Calculated properties

Task: estimate the PET-OMat-S (machine-learned potential) result for tetragonal Mo-Co-Ni compound MoCo2Ni (P4/mmm).
Answer: unit cell volume (4 atoms) 46.45 Å³ and volume per atom 11.61 Å³

Q: What does HSE06 give for PbS2 (Fd-3m)?
A: The unit-cell volume (Z = 16) is 1259 Å³ and the volume per atom is 26.23 Å³.

Q: What does r2SCAN give for monoclinic Sr-Ag-Au compound Sr3AgAu3 (C2/m)?
A: The unit cell volume (28 atoms) is 778.1 Å³.

Task: estimate the optB86b-vdW result for tetragonal lithium magnesium zirconium oxide Li2MgZrO4 (I-4m2).
Answer: unit cell volume (Z = 2) 158.9 Å³ and volume per atom 9.932 Å³

Q: What does r2SCAN give for triclinic SnPbSe4O12 (P-1)?
A: The volume of the conventional unit cell (Z = 1) is 281.2 Å³.

Q: What does r2SCAN give for orthorhombic calcium scandium germanide Ca3ScGe4 (Pmm2)?
A: The volume of the unit cell is 184.2 Å³ and the number of formula units Z is 1.

Q: What does PBEsol give for B2 tin telluride?
A: The unit cell volume is 55.29 Å³ and the number of atoms in the cell is 2.

Task: estimate the r2SCAN result for tetragonal platinum selenide PtSe (P42/mmc).
Answer: volume of the unit cell 86.60 Å³ and number of atoms in the cell 4

Task: estimate the r²SCAN+rVV10 result for trigonal SiH (P-3m1).
Answer: volume of the unit cell 64.72 Å³, number of formula units Z 2 and volume per atom 16.18 Å³

Task: estimate the PET-OMat-S (machine-learned potential) result for tetragonal Ni-Al compound Ni7Al (I4/mmm).
Answer: cell volume V 175.8 Å³ and number of formula units Z 2

Q: What does optPBE-vdW give for orthorhombic zirconium vanadium gallium nitride Zr2VGaN (Cmc21)?
A: The cell volume V is 311.7 Å³, the number of formula units Z is 4 and the volume per atom is 15.58 Å³.

Q: What does rev-vdW-DF2 give for LiErS2 (P-3m1)?
A: The unit cell volume (4 atoms) is 79.64 Å³.

Q: What does r²SCAN+rVV10 give for monoclinic cobalt gallium niobium sulfide CoGaNbS4 (Pc)?
A: The cell volume (28 atoms) is 535.6 Å³.

Task: estimate the r²SCAN+rVV10 result for Sc2TeSe2 (Immm).
Answer: unit-cell volume (Z = 2) 265.5 Å³ and volume per atom 26.55 Å³

Q: What does optPBE-vdW give for LuPd2Sn (Fm-3m)?
A: The unit cell volume (Z = 4) is 306.8 Å³.

Task: estimate the PBEsol result for zincblende zinc sulfide.
Answer: cell volume 153.8 Å³ and number of formula units Z 4

Task: estimate the BEEF-vdW result for hexagonal hafnium nickel germanide Hf6NiGe2 (P-62m).
Answer: volume of the unit cell 172.6 Å³, number of atoms in the cell 9 and volume per atom 19.18 Å³

Q: What does HSE06 give for hexagonal gadolinium silver germanide GdAgGe (P-62m)?
A: The cell volume is 191.5 Å³, the number of atoms in the cell is 9 and the volume per atom is 21.28 Å³.

Task: estimate the r2SCAN result for cubic Ca-Ag compound CaAg (Pm-3m).
Answer: unit cell volume (2 atoms) 50.08 Å³

Task: estimate the LDA result for HfVS2Se2 (P-3m1).
Answer: cell volume (6 atoms) 115.8 Å³

Task: estimate the r2SCAN result for trigonal Hf2ON2 (P-3m1).
Answer: volume of the conventional unit cell (Z = 1) 59.10 Å³

Q: What does LDA give for tetragonal lanthanum palladium phosphide LaPd5P (P4/mmm)?
A: The volume of the conventional unit cell is 113.8 Å³ and the number of formula units Z is 1.

Q: What does PBEsol give for eta-Mn3N2 (I4/mmm) (remark: not the ground state)?
A: The unit cell volume is 92.49 Å³ and the number of atoms in the cell is 10.

Task: estimate the r2SCAN result for monoclinic gallium aluminum arsenide GaAl4As5 (Cm).
Answer: conventional cell volume (20 atoms) 457.2 Å³

Q: What does PBE give for tetragonal hafnium zirconium molybdenum nitride Hf2ZrMoN4 (P4mm)?
A: The volume of the unit cell is 91.72 Å³ and the number of formula units Z is 1.

Task: estimate the GFN1-xTB (tight binding) result for TiMo2SnS8 (C2/m).
Answer: unit cell volume 465.6 Å³ and number of atoms in the cell 24

Q: What does PBE+D3(BJ) give for triclinic TeSe5 (P1)?
A: The unit-cell volume (Z = 1) is 152.9 Å³ and the volume per atom is 25.49 Å³.

Q: What does PBE give for maldonite (Au2Bi)?
A: The cell volume is 527.4 Å³ and the number of formula units Z is 8.

Q: What does PBE+U give for monoclinic Sr2Ni2GeO7 (P21)?
A: The unit cell volume is 356.6 Å³ and the number of atoms in the cell is 24.

Q: What does r2SCAN give for hcp Rh (P63/mmc)?
A: The volume of the conventional unit cell is 27.53 Å³ and the number of atoms in the cell is 2.

Q: What does r²SCAN+rVV10 give for monoclinic TaPtS2Te2 (P2/m)?
A: The conventional cell volume is 146.2 Å³ and the number of formula units Z is 1.

Q: What does r2SCAN give for trigonal magnesium hafnium nitride Mg4HfN4 (P-3m1)?
A: The cell volume is 112.5 Å³ and the number of atoms in the cell is 9.